First-principles data

1. Ca10(AsO4)6Se in P-3: r2SCAN effective mass of holes in the a–b plane 16 m_e, m*$_{h}$,∥c 30 m_e
2. Cs$_{3}$BaMg$_{2}$Br$_{9}$ in P-3m1, trigonal: r²SCAN+rVV10 effective mass of holes in the a–b plane 2.0 m_e, m*$_{h}$,∥c 2.8 m_e
3. monoclinic Cs3Ba2UTe6 in C2/m, No. 12: r²SCAN+rVV10 effective mass of holes at 4° to the a-axis 1.4 m_e, hole eff. mass (b direction) 2.5 m_e, valence-band hole effective mass at an angle of 4° to the reciprocal axis c* 5.3 m_e
4. K$_{2}$MgZnF$_{6}$ in P4/mmm, tetragonal: r2SCAN effective mass of holes in the a–b plane 9.8 m_e, m*$_{h}$,∥c 0.84 m_e